Calculated properties

## EuRhCuP₂ (europium rhodium copper phosphide) (space group P4/nmm, #129)
r²SCAN results
unit cell volume: 168.4 Å³
number of formula units Z: 2

## BaSrAuSb (barium strontium gold antimonide) (space group F4̄3m, #216)
PET-OMAD-S (machine-learned potential) results
unit cell volume (Z = 4): 502.6 Å³

## B2 VRu (space group Pm3̄m, #221)
LDA results
unit cell volume: 25.84 Å³
number of formula units Z: 1

## Cu₂₀Ge₁₉O₃₀ (space group P2/m, #10)
r²SCAN results
cell volume: 747.3 Å³
number of formula units Z: 1

## Sr-Au-Zn-In compound Sr₃Au₄Zn₂In₂ (space group P3̄m1, #164)
r²SCAN results
cell volume V: 285.0 Å³
number of formula units Z: 1

## Y2C2HCl (space group C2/m)
r²SCAN+rVV10 results
unit cell volume (Z = 4): 391.0 Å³
volume per atom: 16.29 Å³

## Ga₆NP₂As₃ (space group P3m1, #156)
PBEsol results
conventional cell volume (12 atoms): 238.4 Å³

## Mg2Cd3S5 (space group I-4m2)
PBEsol results
volume of the unit cell: 476.9 Å³
number of atoms in the cell: 20
volume per atom: 23.85 Å³

## Ba4OSe3 (space group Pmmn)
HSE06 results
unit cell volume (Z = 2): 534.7 Å³

## Cu-Be-Zn compound CuBe₇Zn₄ (space group P3̄m1, #164)
r²SCAN results
cell volume (12 atoms): 122.0 Å³
volume per atom: 10.17 Å³

## CuTcO₄ (copper technetium oxide) (space group I4̄, #82)
r²SCAN+U results
cell volume V (12 atoms): 243.8 Å³

## SrPtSn (space group Pnma)
r²SCAN results
volume of the unit cell (Z = 4): 292.7 Å³
volume per atom: 24.39 Å³